Compound, Space group, Functional, Total spin moment [μB/formula unit]
MgNiFeRuO₆, R3, HSE06, 6.0
pyrite-type manganese ditelluride, -, r²SCAN+rVV10, 0.00
Ba2CoNi4Ge4, C2/m, r2SCAN, 0.00
In₃TaSe₄, I4̄3m, r²SCAN+rVV10, 0.00
chalcopyrite BeSnAs2, I-42d, r²SCAN+rVV10, 0.00
MnZn₂, Fd3̄m, r2SCAN, 0.00
GaSi₃, Cmce, r2SCAN, 0.00
LiYVO₄, P4/nmm, r²SCAN+U, 0.00